SrYAu (space group P4/nmm) by r2SCAN meta-GGA -> net magnetization 0.1 Bohr magnetons per atom
Mg2Hg2Te3I2 (space group I-4m2) by r2SCAN+rVV10 -> net magnetization 0.0 Bohr magnetons per atom
chromium(II,III) oxide (Cr3O4) (space group I41/amd) by r2SCAN+U (remark: the magnetic order is undecided) -> net magnetization 0.0 Bohr magnetons per atom
ordered W0.5Mo0.5O3 (space group Pc) by r2SCAN meta-GGA -> net magnetization 0.0 Bohr magnetons per atom
TiTaO4 (space group Cmmm) by r2SCAN+U -> net magnetization 0.0 Bohr magnetons per atom
In4Bi3Sb (space group P-43m) by r2SCAN+rVV10 -> net magnetization 0.0 Bohr magnetons per atom
pyrite-type PtSb2 (space group Pa-3) by r2SCAN meta-GGA -> net magnetization 0.0 Bohr magnetons per atom
Nb2MoO6 (space group C2/m) by r2SCAN+U -> net magnetization 0.2 Bohr magnetons per atom
ordered InAs0.5P0.5 (space group I-42d) by HSE06+D3 -> net magnetization 0.0 Bohr magnetons per atom
K2TcI4Br2 (space group C2/m) by r2SCAN+rVV10 -> net magnetization 0.0 Bohr magnetons per atom
Cr5Ir6Al (space group Immm) by r2SCAN meta-GGA -> net magnetization 0.0 Bohr magnetons per atom
Cu2SiO3(SeO3) (space group C2) by r2SCAN+rVV10 (remark: the magnetic order is undecided) -> net magnetization 0.2 Bohr magnetons per atom
Bi5NiPd10Te7 (space group P3m1) by r2SCAN meta-GGA -> net magnetization 0.0 Bohr magnetons per atom
U4Co7B6 (space group Im-3m) by r2SCAN meta-GGA -> net magnetization 0.4 Bohr magnetons per atom
HfNi5 (space group Cmmm), lattice parameters set to HfPd5 values by PBEsol+SOC -> net magnetization 0.1 Bohr magnetons per atom
Ag2AuSn5P6 (space group I-42m) by r2SCAN meta-GGA -> net magnetization 0.0 Bohr magnetons per atom
CsPdPuCl6 (space group P312) by r2SCAN+U -> net magnetization 0.3 Bohr magnetons per atom
VCo (space group Pm-3m), lattice parameters set to VRu values by DFT-LDA -> net magnetization 0.9 Bohr magnetons per atom
TiCu2Co2 (space group I4/mmm) by r2SCAN meta-GGA -> net magnetization 0.7 Bohr magnetons per atom
Y2ScCu (space group Imm2) by r2SCAN meta-GGA -> net magnetization 0.0 Bohr magnetons per atom
orthorhombic copper germanate, sheared by +4.5% between the [001] and [100] axes by r2SCAN+D3(BJ) (remark: doubtful) -> net magnetization 0.2 Bohr magnetons per atom
WCo3 (space group I4/mmm) by r2SCAN meta-GGA -> net magnetization 0.5 Bohr magnetons per atom
Ti3Mn3GeSi2 (space group Pnma) by r2SCAN meta-GGA -> net magnetization 0.0 Bohr magnetons per atom
Co6Ga5Ge (space group Cmmm), ferromagnetic by r2SCAN meta-GGA -> net magnetization 0.3 Bohr magnetons per atom
CrRu2Pt6 (space group C2/m) by DFT (PBEsol) (remark: not the ground state) -> net magnetization 0.1 Bohr magnetons per atom
scandium disilicate (Sc2Si2O7) (space group P43212) by r2SCAN+rVV10 -> net magnetization 0.0 Bohr magnetons per atom
CeRuFe (space group Imma) by DFT-LDA -> net magnetization 0.5 Bohr magnetons per atom
NaCo(SO4)2 (space group C2/m) by r2SCAN+U -> net magnetization 0.0 Bohr magnetons per atom
ordered AgIn0.5Ga0.5Te2 (space group I-4) by HSEsol -> net magnetization 0.0 Bohr magnetons per atom
sodium auride (NaAu) (space group Fm-3m) by r2SCAN meta-GGA -> net magnetization 0.0 Bohr magnetons per atom
chromium(III) fluoride (CrF3) (space group I4/mcm) by r2SCAN+U -> net magnetization 0.0 Bohr magnetons per atom
Ti3CO (space group C2/c) by r2SCAN meta-GGA -> net magnetization 0.0 Bohr magnetons per atom